the study of doping limits (r2SCAN, against HSE06's band edges) run on Cu2Ga2TeSe3 in C2 finished: n-type doping limit (E_CBM − EF) = 0.456 eV, p-type doping limit relative to the valence band maximum = -0.19 eV
the study of doping limits (r2SCAN+rVV10, against HSE06's band edges) run on Ba1 Sb2 Se4 in P21/c finished: n-type doping limit (E_CBM − EF) = 0.47 eV, p-type doping limit relative to the valence band maximum = -0.06 eV, doping limit (lesser of n-type and p-type) = -0.06 eV
the study of doping limits (r2SCAN, against HSE06's band edges) run on Ag4 S7 Si2 Zn1 in Cc finished: n-type doping limit (E_CBM − EF) = 1.623 eV, p-type doping limit relative to the valence band maximum = 0.21 eV
the study of doping limits (r2SCAN, against HSE06's band edges) run on Sr2ZnGe2O7 in P-421m finished: n-type doping limit (E_CBM − EF) = 0.35 eV, p-type doping limit relative to the valence band maximum = 1.76 eV, doping limit (lesser of n-type and p-type) = 0.35 eV
the study of doping limits (r2SCAN, against HSE06's band edges) run on Bi25 Ga1 O39 in P1 finished: n-type doping limit (E_CBM − EF) = 0.91 eV
the study of doping limits (r2SCAN+rVV10, against HSE06's band edges) run on CsHoS2 in R-3m finished: n-type doping limit (E_CBM − EF) = -0.93 eV, p-type doping limit relative to the valence band maximum = -0.22 eV, higher of the two doping limits, each measured into the gap from its band edge = -0.22 eV
the study of doping limits (r2SCAN, against HSE06's band edges) run on N3 W1 Y1 in C2/c finished: n-type doping limit (E_CBM − EF) = -0.24 eV, p-type doping limit relative to the valence band maximum = 1.44 eV, doping limit (lesser of n-type and p-type) = -0.24 eV
the study of doping limits (r2SCAN, against HSE06's band edges) run on CdPo in F-43m finished: n-type doping limit (E_CBM − EF) = -1.20 eV, p-type doping limit relative to the valence band maximum = -0.12 eV
the study of doping limits (r2SCAN, against HSE06's band edges) run on NaBi3O4Br2 in Amm2 finished: n-type doping limit (E_CBM − EF) = 0.21 eV, p-type doping limit relative to the valence band maximum = 1.47 eV
the study of doping limits (r2SCAN, against HSE06's band edges) run on K2 O3 Zn2 in P21/c finished: n-type doping limit (E_CBM − EF) = -0.34 eV, p-type doping limit relative to the valence band maximum = 0.24 eV, doping limit (lesser of n-type and p-type) = -0.34 eV
the study of doping limits (r2SCAN, against HSE06's band edges) run on C3 Sc4 in I-43d finished: n-type doping limit (E_CBM − EF) = -0.26 eV, p-type doping limit relative to the valence band maximum = -0.43 eV, higher of the two doping limits, each measured into the gap from its band edge = -0.26 eV
the study of doping limits (r2SCAN, against HSE06's band edges) run on Ga1 Nb1 O4 in C2/m finished: n-type doping limit (E_CBM − EF) = 0.34 eV